DFT results

With rVV10, we obtain for α-SnSe (space group Pnma) an elastic constant C33 of 35.4 GPa, an elastic constant C44 of 29.7 GPa and an elastic constant C66 of 10.8 GPa. Calculations on At₂Ca (space group P-3m1, trigonal) with rev-vdW-DF2 yield an elastic constant C33 of 18.99 GPa, an elastic constant C44 of 5.66 GPa and a Poisson's ratio (Hill average) of 0.264. With optB88-vdW, we obtain for Ca₂Fe₂O₅ (space group Pnma, orthorhombic) an elastic constant C33 of 198 GPa, an elastic constant C44 of 59.6 GPa and an elastic constant C66 of 56.8 GPa. Calculations on CuHf₂Ir₃Si₄ (space group P-4m2, tetragonal) with DFT-PBEsol yield an elastic constant C33 of 293.1 GPa, an elastic constant C44 of 52.18 GPa, a Poisson's ratio (Hill average) of 0.401, a longitudinal speed of sound in a polycrystal of 4.646 km/s, a transverse speed of sound in a polycrystal of 1.889 km/s and an elastic Debye temperature of 257.5 K. With DFT-PBEsol, we obtain for Nb5In (space group P4/mmm) an elastic constant C33 of 233.7 GPa, an elastic constant C44 of 39.87 GPa, a Drude plasma energy (mean over directions) of 4.618 eV, a Drude plasma energy (in the basal plane) of 5.033 eV, a Drude plasma energy (along c) of 3.651 eV and a resistivity times mean free path, ρλ (mean over directions) of 10.80 10⁻¹⁶ Ω m². With DFT-PBEsol, we obtain for NaScTe2 (space group R-3m) (on the lattice of NaLuTe2) an elastic constant C33 of 40.59 GPa, an elastic constant C44 of 15.29 GPa, a Poisson's ratio (Hill average) of 0.229, a longitudinal speed of sound in a polycrystal of 3.341 km/s, a transverse speed of sound in a polycrystal of 1.980 km/s and an elastic Debye temperature of 210.8 K. Calculations on rock-salt INa with revTPSS yield an elastic constant C33 of 32.4 GPa, an elastic constant C44 of 7.1 GPa and an elastic constant C66 of 7.1 GPa. In experiments on INa (Fm-3m), the C44 is 7.33 GPa (cubic, single crystal). Calculations on Ni₂RhTe₆ (space group P-31m, trigonal) with DFT-PBEsol yield an elastic constant C33 of 72.43 GPa, an elastic constant C44 of 24.42 GPa, a Poisson's ratio (Hill average) of 0.303, a longitudinal speed of sound in a polycrystal of 3.543 km/s, a transverse speed of sound in a polycrystal of 1.883 km/s and an elastic Debye temperature of 222.3 K. Calculations on BN (space group F-43m, cubic) with DFT-PBE yield an elastic constant C33 of 779 GPa, an elastic constant C44 of 442 GPa and an elastic constant C66 of 442 GPa. Experimentally, it has a C44 of 480 GPa (cubic). Calculations on SiSn₂Ti₃Zr₃ (space group P-62m, hexagonal) with DFT-PBEsol yield an elastic constant C33 of 162.3 GPa, an elastic constant C44 of 91.84 GPa, a Poisson's ratio (Hill average) of 0.265, a longitudinal speed of sound in a polycrystal of 5.777 km/s, a transverse speed of sound in a polycrystal of 3.267 km/s and an elastic Debye temperature of 403.5 K. Calculations on MgS (space group P6₃mc, hexagonal) (P63mc before relaxation) with DFT-r2SCAN yield an elastic constant C33 of 102.3 GPa, an elastic constant C44 of 18.68 GPa, a Poisson's ratio (Hill average) of 0.343, a longitudinal speed of sound in a polycrystal of 6.585 km/s, a transverse speed of sound in a polycrystal of 3.220 km/s and an elastic Debye temperature of 381.0 K. Calculations on cubic Co₃O₄ with B3LYP yield an elastic constant C33 of 314 GPa, an elastic constant C44 of 121 GPa and an elastic constant C66 of 121 GPa. With DFT-HSE06, we obtain for MoN₃V₂ (space group R32, rhombohedral) an elastic constant C33 of 972.2 GPa, an elastic constant C44 of 263.2 GPa, a Poisson's ratio (Hill average) of 0.204, a longitudinal speed of sound in a polycrystal of 10.14 km/s, a transverse speed of sound in a polycrystal of 6.179 km/s and an elastic Debye temperature of 983.4 K. With DFT-PBEsol, we obtain for AlCaSi (space group P4/nmm, tetragonal) an elastic constant C33 of 99.12 GPa, an elastic constant C44 of 38.30 GPa, a Drude plasma energy (mean over directions) of 4.419 eV, a Drude plasma energy (in the basal plane) of 4.865 eV, a Drude plasma energy (along c) of 3.352 eV and a resistivity times mean free path, ρλ (mean over directions) of 13.29 10⁻¹⁶ Ω m². Calculations on Mg2Pb (space group Fm-3m) with DFT-HSE06 yield an elastic constant C33 of 77.7 GPa, an elastic constant C44 of 34.7 GPa and an elastic constant C66 of 34.7 GPa. Experimentally, it has a C44 of 30.9 GPa. With HSE12, we obtain for Al₃CoRu₂ (space group P4/mmm, tetragonal) an elastic constant C33 of 397.4 GPa, an elastic constant C44 of 131.5 GPa, a Poisson's ratio (Hill average) of 0.244, a longitudinal speed of sound in a polycrystal of 7.175 km/s, a transverse speed of sound in a polycrystal of 4.175 km/s and an elastic Debye temperature of 594.6 K.